{"compound": "La2MgGeO6", "space_group": "P21/c", "method": "r2SCAN meta-GGA", "total magnetic moment [μB/formula unit]": 0.00}
{"compound": "zircon-type yttrium orthovanadate", "method": "r2SCAN+rVV10", "total magnetic moment [μB/formula unit]": 0.00}
{"compound": "LaTcSi (lanthanum technetium silicide)", "space_group": "#129", "method": "r2SCAN meta-GGA", "total magnetic moment [μB/formula unit]": 0.00}
{"compound": "Nb3Co", "space_group": "P4/mmm", "method": "DFT-LDA", "remark": "another spin order may be lower", "total magnetic moment [μB/formula unit]": 0.78}
{"compound": "AuNbSbTe4", "space_group": "#12", "method": "r2SCAN+rVV10", "total magnetic moment [μB/formula unit]": 0.00}
{"compound": "Fe8Si2B3", "space_group": "Pmmn", "method": "r2SCAN meta-GGA", "total magnetic moment [μB/formula unit]": 17.00}
{"compound": "Gd2SbO2", "space_group": "I4/mmm", "method": "LAK", "remark": "other calculations of this phase find no net moment", "total magnetic moment [μB/formula unit]": 14.03}
{"compound": "WFe2Ni", "space_group": "P4/mmm", "method": "DFT-LDA", "total magnetic moment [μB/formula unit]": 0.00}
{"compound": "CdCu3O4 (cadmium copper oxide)", "space_group": "#156", "method": "r2SCAN meta-GGA", "remark": "another spin order may be lower", "total magnetic moment [μB/formula unit]": 2.97}
{"compound": "C15b ZrNi5", "method": "r2SCAN meta-GGA", "total magnetic moment [μB/formula unit]": 1.55}
{"compound": "MgFe2PdO6 (magnesium iron palladium oxide)", "space_group": "#146", "method": "r2SCAN+U", "total magnetic moment [μB/formula unit]": 0.00}
{"compound": "Gd2FeSbO7", "space_group": "#74", "method": "r2SCAN+U", "remark": "the magnetic order is undecided", "total magnetic moment [μB/formula unit]": 0.00}
{"compound": "ScTe (scandium monotelluride)", "space_group": "#225", "method": "r2SCAN+rVV10", "total magnetic moment [μB/formula unit]": 0.00}
{"compound": "LaN2 (lanthanum nitride)", "space_group": "#15", "method": "GGA-PBE", "total magnetic moment [μB/formula unit]": 0.00}
{"compound": "CaGd2BeAl2Si2O12", "space_group": "#142", "method": "HSE06 hybrid DFT", "remark": "the magnetic order is undecided", "total magnetic moment [μB/formula unit]": 0.00}
{"compound": "Fe-Pd-Ni compound Fe4PdNi5", "space_group": "#47", "method": "DFT-LDA", "remark": "another spin order may be lower", "total magnetic moment [μB/formula unit]": 13.62}
{"compound": "Mo3N2 (molybdenum nitride)", "space_group": "#167", "method": "rev-vdW-DF2", "total magnetic moment [μB/formula unit]": 0.00}
{"compound": "Ba-Pb compound BaPb3", "space_group": "#221", "method": "GGA-PBE", "total magnetic moment [μB/formula unit]": 0.00}
{"compound": "manganese titanate-I", "method": "r2SCAN meta-GGA", "remark": "in its own antiferromagnetic order", "total magnetic moment [μB/formula unit]": 0.00}
{"compound": "CrF2 (chromium(II) fluoride)", "space_group": "#14", "method": "r2SCAN meta-GGA", "total magnetic moment [μB/formula unit]": 4.00}
{"compound": "BaPdO3 (barium palladium oxide)", "space_group": "#185", "method": "HSE06 hybrid DFT", "total magnetic moment [μB/formula unit]": 0.00}
{"compound": "SrCa2(PO4)2", "space_group": "#166", "method": "r2SCAN meta-GGA", "total magnetic moment [μB/formula unit]": 0.00}
{"compound": "Y-Mn-Bi compound Y5Mn2Bi", "space_group": "#140", "method": "r2SCAN meta-GGA", "total magnetic moment [μB/formula unit]": 0.00}
{"compound": "Cu2SnO2 (copper tin oxide)", "space_group": "#14", "method": "r2SCAN meta-GGA", "total magnetic moment [μB/formula unit]": 0.00}
{"compound": "K3AgO2 (potassium silver oxide)", "space_group": "#72", "method": "r2SCAN meta-GGA", "total magnetic moment [μB/formula unit]": 0.00}
{"compound": "HfTi2O", "space_group": "Cmmm", "method": "r2SCAN meta-GGA", "total magnetic moment [μB/formula unit]": 0.00}
{"compound": "FeAlBO4", "space_group": "Pnma", "method": "r2SCAN+U", "total magnetic moment [μB/formula unit]": 0.00}
{"compound": "BaCoO2 (barium cobalt oxide)", "space_group": "#152", "method": "r2SCAN+U", "total magnetic moment [μB/formula unit]": 0.00}
{"compound": "Na2SnTeO6", "space_group": "#14", "method": "HSE06 hybrid DFT", "total magnetic moment [μB/formula unit]": 0.00}
{"compound": "Nb-Ni compound Nb3Ni", "space_group": "#223", "method": "r2SCAN meta-GGA", "total magnetic moment [μB/formula unit]": 0.00}
{"compound": "Y3Mn4Ge4 (yttrium manganese germanide)", "space_group": "#71", "method": "vdW-DF2", "remark": "other calculations of this phase find no net moment", "total magnetic moment [μB/formula unit]": 10.94}
{"compound": "aragonite-type lanthanum borate", "method": "HSE06 hybrid DFT", "total magnetic moment [μB/formula unit]": 0.00}